Calculated properties

At the DFT (r2SCAN) level, monoclinic Pd7Al13 (Cm) shows a unit cell volume of 644.4 Å³ and a number of atoms in the cell of 40.
According to GFN1-xTB (tight binding), HfZr3Se8 (P1) has a unit cell volume of 284.5 Å³ and a number of atoms in the cell of 12.
According to MS-PBEl, trigonal HfMoTiN3 (P-3m1) has a unit cell volume of 125.0 Å³ and a number of atoms in the cell of 12.
According to DFT (r2SCAN), orthorhombic ordered Pd3Ga0.5Al0.5 (Cmmm) has a unit cell volume (16 atoms) of 234.7 Å³ and a volume per atom of 14.67 Å³.